Formula & Symmetry & Functional & Volume of the unit cell (hexagonal axes) [Å³] & Number of atoms in the cell \\
\hline
Ca3Sc4O9 & No. 146 & DFT (r2SCAN) & 619.7 & 48 \\